Simulation summary

When Lu2Sn2O7 (C2/m) is calculated with GGA-PBEsol, the volume of the unit cell is 339.7 Å³ and the number of atoms in the cell is 22.

When CuMn2O4 (I41/a) is calculated with r2SCAN+U, the cell volume V (Z = 4) is 294.6 Å³.

We ran r2SCAN meta-GGA on Rb$_2$PbHfSe$_4$ (P2/m, No. 10) and found that its unit-cell volume (Z = 1) is 243.8 Å³.

When PtO$_2$ (Fm$\bar{3}$m, No. 225) is calculated with r2SCAN meta-GGA, the volume of the conventional unit cell (Z = 4) is 125.9 Å³.

When TaNb$_2$C$_3$ (R32, No. 155) is calculated with r2SCAN meta-GGA, the unit cell volume (hexagonal axes, Z = 3) is 208.2 Å³.

When CuAuBr$_4$ (P4$_2$/m, No. 84) is calculated with r2SCAN+rVV10, the cell volume (12 atoms) is 349.7 Å³ and the volume per atom is 29.14 Å³.

We ran GFN1-xTB (tight binding) on Ga$_8$PAs$_7$ (Cm, No. 8) and found that its unit cell volume (32 atoms) is 762.8 Å³ and its volume per atom is 23.84 Å³.

We ran PBEsol+D3(BJ)-ATM on GaAlBSb$_3$ (Imm2, No. 44) and found that its unit cell volume is 290.8 Å³ and its number of formula units Z is 2.

When Co$_5$Ti (Amm2, No. 38) is calculated with PET-OMat-S (machine-learned potential), the unit cell volume (Z = 2) is 136.4 Å³.

When MnGeO$_4$ (I4$_1$md, No. 109) is calculated with r2SCAN+U, the unit-cell volume (24 atoms) is 223.0 Å³.

We ran GGA-PBEsol on GePbCSn (P3m1) and found that its unit-cell volume is 92.71 Å³ and its number of formula units Z is 1.

When PdCl2 (R3m) is calculated with GGA-PBE, the conventional cell volume (hexagonal axes, Z = 18) is 1893 Å³.

We ran r2SCAN meta-GGA on AlBPSb (P3m1, No. 156) and found that its volume of the conventional unit cell (Z = 1) is 78.11 Å³ and its volume per atom is 19.53 Å³.

We ran r2SCAN+U+rVV10 on CsTlCoCl4 (P21/m) and found that its volume of the conventional unit cell (14 atoms) is 415.9 Å³.

When Fe5Sb2 (Ibam) is calculated with r2SCAN meta-GGA, the unit-cell volume is 416.1 Å³ and the number of atoms in the cell is 28.

When Ag24Mg7CrF48 (P-1) is calculated with r2SCAN meta-GGA, the unit cell volume is 1058 Å³ and the number of formula units Z is 1.

When K$_2$NaAlP$_2$ (Ibam, No. 72) is calculated with HSE06 hybrid DFT, the unit-cell volume (Z = 4) is 606.5 Å³.

When antiperovskite La$_3$InN (Pm$\bar{3}$m, No. 221) is calculated with r2SCAN meta-GGA, the volume of the unit cell (5 atoms) is 135.9 Å³.

We ran r2SCAN meta-GGA on Ti$_2$FeRu (Fm$\bar{3}$m, No. 225) and found that its volume of the conventional unit cell (Z = 4) is 217.8 Å³ and its volume per atom is 13.61 Å³.

We ran PET-OMAD-S (machine-learned potential) on VZr$_2$TaSi$_4$ (Pmmm, No. 47) and found that its unit cell volume (8 atoms) is 126.1 Å³.

When Ta$_4$Pd$_3$Au (Pm, No. 6) is calculated with HSE06 hybrid DFT, the volume of the unit cell is 133.9 Å³ and the number of formula units Z is 1.

When AgPb$_2$SbSe$_4$ (Cmmm, No. 65) is calculated with r2SCAN+rVV10, the unit cell volume (Z = 2) is 422.4 Å³ and the volume per atom is 26.40 Å³.

We ran PET-OMat-S (machine-learned potential) on RuIr$_3$Ni$_4$Ge$_4$ (P3m1, No. 156) and found that its unit cell volume (Z = 1) is 163.7 Å³ and its volume per atom is 13.64 Å³.

We ran GGA-PBEsol on Ti$_2$Ta$_2$CoAl$_7$ (Imm2, No. 44) and found that its volume of the unit cell (24 atoms) is 362.7 Å³ and its volume per atom is 15.11 Å³.